First-principles data

- C15H9Br3N2O4S (P-1): r2SCAN+rVV10 E_f -0.2 eV per atom
- Ag2HgSnTe2S2 (C2): r2SCAN meta-GGA E_f -0.2 eV per atom
- Y3Pd12Sb (P4/mmm): r2SCAN meta-GGA E_f -0.8 eV per atom
- VNb2Pt (P42/mmc): MS1 (remark: doubtful: it includes the strain energy of another functional's geometry) E_f -0.5 eV per atom